| Formula | Space group | Functional | Result |
|---|---|---|---|
| C₁₄H₁₈O₇ | P2₁, No. 4 | r²SCAN+rVV10 | electron DOS effective mass 8.9 m₀; effective conduction band density of states (300 K) 6.7e+20 cm^-3; energy offset of the second conduction band from the first 0.00 eV; m_h* 27 m₀; valence band DOS mass 14 m₀; effective density of states for holes at room temperature 1.3e+21 cm^-3 |
| BaZnOSe | Cmcm, No. 63 | r2SCAN | electron DOS effective mass 0.31 m₀; effective conduction band density of states (300 K) 4.4e+18 cm^-3; energy offset of the second conduction band from the first 0.92 eV; m_h* 0.75 m₀; valence band DOS mass 0.94 m₀; effective density of states for holes at room temperature 2.3e+19 cm^-3 |
| C18H26N6O10 | P-1 | r²SCAN+rVV10 | electron DOS effective mass 4.1 m₀; effective conduction band density of states (300 K) 2.1e+20 cm^-3; energy offset of the second conduction band from the first 0.66 eV; m_h* 9.5 m₀; valence band DOS mass 9.3 m₀; effective density of states for holes at room temperature 7.1e+20 cm^-3 |
| RbCuScBr₆ | P1, No. 1 | r²SCAN+rVV10 | electron DOS effective mass 13 m₀; effective conduction band density of states (300 K) 1.2e+21 cm^-3; energy distance to the next-lowest conduction band with the same spin orientation 2.28 eV; m_h* 7.4 m₀; valence band DOS mass 6.6 m₀; effective density of states for holes at room temperature 4.2e+20 cm^-3 |
| Zn₂MnO₄ | P4₃22, No. 95 | r²SCAN+U | electron DOS effective mass 8.9 m₀; effective conduction band density of states (300 K) 6.6e+20 cm^-3; energy distance to the next-lowest conduction band with the same spin orientation 0.00 eV; m_h* 2.3 m₀; valence band DOS mass 6.9 m₀; effective density of states for holes at room temperature 4.6e+20 cm^-3 |
| C₄₁H₃₅FeNP₂ | P1, No. 1 | r²SCAN+rVV10 | electron DOS effective mass 7.5 m₀; effective conduction band density of states (300 K) 5.1e+20 cm^-3; energy offset of the second conduction band from the first 0.01 eV; m_h* 25 m₀; valence band DOS mass 11 m₀; effective density of states for holes at room temperature 8.9e+20 cm^-3 |
| RbCaCeCl₆ | P3̄1c, No. 163 | r²SCAN+U | electron DOS effective mass 36 m₀; effective conduction band density of states (300 K) 5.4e+21 cm^-3; energy distance to the next-lowest conduction band with the same spin orientation 0.00 eV; energy of the opposite-spin conduction band minimum above the CBM 0.83 eV; valence band DOS mass 25 m₀; effective density of states for holes at room temperature 3.1e+21 cm^-3 |
| NaNpP₂O₇ | C2, No. 5 | r2SCAN | electron DOS effective mass 5.7 m₀; effective conduction band density of states (300 K) 3.4e+20 cm^-3; energy distance to the next-lowest conduction band with the same spin orientation 0.06 eV; energy of the opposite-spin conduction band minimum above the CBM 0.30 eV; valence band DOS mass 26 m₀; effective density of states for holes at room temperature 3.3e+21 cm^-3 |
| CoC₆O₂N₆H₈ | C2/m, No. 12 | r²SCAN+rVV10 | electron DOS effective mass 4.1 m₀; effective conduction band density of states (300 K) 2.1e+20 cm^-3; energy distance to the next-lowest conduction band with the same spin orientation 1.49 eV; energy of the opposite-spin conduction band minimum above the CBM 2.40 eV; m_h* 2.8 m₀; valence band DOS mass 2.8 m₀ |
| LiMnP₄O₁₂ | P1, No. 1 | r²SCAN+U | electron DOS effective mass 11 m₀; effective conduction band density of states (300 K) 8.8e+20 cm^-3; energy distance to the next-lowest conduction band with the same spin orientation 2.02 eV; m_h* 24 m₀; valence band DOS mass 13 m₀; effective density of states for holes at room temperature 1.2e+21 cm^-3 |
| Li₂MnSiO₄(CO₃) | P2₁/m, No. 11 | r²SCAN+U | electron DOS effective mass 26 m₀; effective conduction band density of states (300 K) 3.4e+21 cm^-3; energy distance to the next-lowest conduction band with the same spin orientation 0.01 eV; m_h* 3.9 m₀; valence band DOS mass 6.3 m₀; effective density of states for holes at room temperature 4e+20 cm^-3 |
| Zn₄In₂O₇ | P6₃/mmc, No. 194 | r2SCAN | electron DOS effective mass 0.21 m₀; effective conduction band density of states (300 K) 2.5e+18 cm^-3; energy offset of the second conduction band from the first 0.13 eV; m_h* 3.7 m₀; valence band DOS mass 5.6 m₀; effective density of states for holes at room temperature 3.3e+20 cm^-3 |
| Tl₂InVCl₆ | P1̄, No. 2 | r²SCAN+U+rVV10 | electron DOS effective mass 4.3 m₀; effective conduction band density of states (300 K) 2.2e+20 cm^-3; energy distance to the next-lowest conduction band with the same spin orientation 1.20 eV; m_h* 3.5 m₀; valence band DOS mass 6.2 m₀; effective density of states for holes at room temperature 3.8e+20 cm^-3 |
| Ce₂USe₅ | Pnma, No. 62 | r²SCAN+rVV10 | electron DOS effective mass 0.72 m₀; effective conduction band density of states (300 K) 1.5e+19 cm^-3; energy distance to the next-lowest conduction band with the same spin orientation 0.05 eV; energy of the opposite-spin conduction band minimum above the CBM 0.56 eV; m_h* 4.1 m₀; valence band DOS mass 2.7 m₀ |
| RbMoF4 | P21/c | r²SCAN+U | electron DOS effective mass 2.7 m₀; effective conduction band density of states (300 K) 1.1e+20 cm^-3; energy distance to the next-lowest conduction band with the same spin orientation 0.62 eV; m_h* 34 m₀; valence band DOS mass 18 m₀; effective density of states for holes at room temperature 2e+21 cm^-3 |
| La₈Cu₃O₁₆ | P1, No. 1 | r2SCAN | electron DOS effective mass 4.1 m₀; effective conduction band density of states (300 K) 2.1e+20 cm^-3; energy distance to the next-lowest conduction band with the same spin orientation 0.09 eV; m_h* 4.8 m₀; valence band DOS mass 3.8 m₀; effective density of states for holes at room temperature 1.9e+20 cm^-3 |
| SrPb2CdF8 | Pmmm | r2SCAN | electron DOS effective mass 0.56 m₀; effective conduction band density of states (300 K) 1e+19 cm^-3; energy offset of the second conduction band from the first 1.22 eV; m_h* 3.0 m₀; valence band DOS mass 5.0 m₀; effective density of states for holes at room temperature 2.8e+20 cm^-3 |
| C₄H₆F₄O₂ | P2₁/c, No. 14 | r²SCAN+rVV10 | electron DOS effective mass 1.2 m₀; effective conduction band density of states (300 K) 3.1e+19 cm^-3; energy offset of the second conduction band from the first 0.51 eV; m_h* 7.5 m₀; valence band DOS mass 17 m₀; effective density of states for holes at room temperature 1.7e+21 cm^-3 |
| NaAlO2 | P41212 | r2SCAN | electron DOS effective mass 0.44 m₀; effective conduction band density of states (300 K) 7.4e+18 cm^-3; energy offset of the second conduction band from the first 3.15 eV; m_h* 3.4 m₀; valence band DOS mass 3.0 m₀; effective density of states for holes at room temperature 1.3e+20 cm^-3 |
| Na₂Mg₃Cl₈ | R3̄m, No. 166 | r2SCAN | electron DOS effective mass 0.40 m₀; effective conduction band density of states (300 K) 6.4e+18 cm^-3; energy offset of the second conduction band from the first 1.43 eV; m_h* 4.7 m₀; valence band DOS mass 14 m₀; effective density of states for holes at room temperature 1.4e+21 cm^-3 |
| C₃₀H₂₄N₆ | P1̄, No. 2 | r²SCAN+rVV10 | electron DOS effective mass 6.0 m₀; effective conduction band density of states (300 K) 3.7e+20 cm^-3; energy offset of the second conduction band from the first 0.01 eV; m_h* 7.9 m₀; valence band DOS mass 7.3 m₀; effective density of states for holes at room temperature 5e+20 cm^-3 |
| AgBi₂Se₃F | P2₁/m, No. 11 | r2SCAN | electron DOS effective mass 0.47 m₀; effective conduction band density of states (300 K) 8e+18 cm^-3; energy offset of the second conduction band from the first 0.10 eV; m_h* 0.61 m₀; valence band DOS mass 1.1 m₀; effective density of states for holes at room temperature 3e+19 cm^-3 |
| HgAs₂ | P3̄m1, No. 164 | r²SCAN+rVV10 | electron DOS effective mass 0.65 m₀; effective conduction band density of states (300 K) 1.3e+19 cm^-3; energy offset of the second conduction band from the first 1.23 eV; m_h* 0.26 m₀; valence band DOS mass 0.94 m₀; effective density of states for holes at room temperature 2.3e+19 cm^-3 |
| Pb3GeBr8 | R-3m | r²SCAN+rVV10 | electron DOS effective mass 0.71 m₀; effective conduction band density of states (300 K) 1.5e+19 cm^-3; energy offset of the second conduction band from the first 0.64 eV; m_h* 1.8 m₀; valence band DOS mass 2.5 m₀; effective density of states for holes at room temperature 1e+20 cm^-3 |
| MgH₄S₂I₂ | Cmm2, No. 35 | r²SCAN+rVV10 | electron DOS effective mass 1.8 m₀; effective conduction band density of states (300 K) 5.8e+19 cm^-3; energy offset of the second conduction band from the first 0.01 eV; m_h* 0.99 m₀; valence band DOS mass 1.2 m₀; effective density of states for holes at room temperature 3.5e+19 cm^-3 |
| KSnVSe4 | Pm | r²SCAN+rVV10 | electron DOS effective mass 3.4 m₀; effective conduction band density of states (300 K) 1.6e+20 cm^-3; energy distance to the next-lowest conduction band with the same spin orientation 0.42 eV; m_h* 0.96 m₀; valence band DOS mass 3.0 m₀; effective density of states for holes at room temperature 1.3e+20 cm^-3 |
| Co(PF₆)₂ | P1̄, No. 2 | r²SCAN+U+rVV10 | electron DOS effective mass 34 m₀; effective conduction band density of states (300 K) 4.9e+21 cm^-3; energy distance to the next-lowest conduction band with the same spin orientation 1.02 eV; effective hole mass in the layer plane 42 m₀; valence band DOS mass 29 m₀; effective density of states for holes at room temperature 4e+21 cm^-3 |
| Cs₂RbCoF₆ | Immm, No. 71 | r²SCAN+U | electron DOS effective mass 20 m₀; effective conduction band density of states (300 K) 2.3e+21 cm^-3; energy distance to the next-lowest conduction band with the same spin orientation 0.19 eV; valence band DOS mass 25 m₀; effective density of states for holes at room temperature 3.1e+21 cm^-3; energy offset ΔE to the next same-spin valence band 0.04 eV |
| MgFeAlO₄ | P4₁22, No. 91 | r²SCAN+U | electron DOS effective mass 8.6 m₀; effective conduction band density of states (300 K) 6.3e+20 cm^-3; energy distance to the next-lowest conduction band with the same spin orientation 0.07 eV; m_h* 5.7 m₀; valence band DOS mass 11 m₀; effective density of states for holes at room temperature 8.8e+20 cm^-3 |
| K2Am2Ti3O10 | Fmm2 | r2SCAN | electron DOS effective mass 4.7 m₀; effective conduction band density of states (300 K) 2.6e+20 cm^-3; energy distance to the next-lowest conduction band with the same spin orientation 0.02 eV; energy of the opposite-spin conduction band minimum above the CBM 1.12 eV; m_h* 3.3 m₀; valence band DOS mass 4.3 m₀ |
| Ca3Cr2O7 | I4/mmm | r²SCAN+U | electron DOS effective mass 22 m₀; effective conduction band density of states (300 K) 2.6e+21 cm^-3; energy distance to the next-lowest conduction band with the same spin orientation 0.00 eV; m_h* 2.4 m₀; valence band DOS mass 3.8 m₀; effective density of states for holes at room temperature 1.8e+20 cm^-3 |
| C₁₁H₉CuIN₃O | P1̄, No. 2 | r²SCAN+rVV10 | electron DOS effective mass 3.9 m₀; effective conduction band density of states (300 K) 1.9e+20 cm^-3; energy offset of the second conduction band from the first 0.04 eV; valence band DOS mass 21 m₀; effective density of states for holes at room temperature 2.4e+21 cm^-3; energy separation ΔE to the next valence band 0.24 eV |